DFT results

At the DFT-r2SCAN level, PdIn₂Ga₃ (#194) shows a conventional cell volume of 227.8 Å³ and a number of formula units Z of 2.

According to DFT-PBE, Cs2NaInF6 (Fm-3m) has a conventional cell volume (40 atoms) of 745.4 Å³.

According to DFT-PBEsol, Y₂Zn₆In (#164) has a conventional cell volume (9 atoms) of 163.3 Å³ and a volume per atom of 18.15 Å³.

At the DFT-PBEsol level, La₃CuPbS₇ (#173) shows a conventional cell volume of 547.2 Å³, a number of formula units Z of 2 and a volume per atom of 22.80 Å³.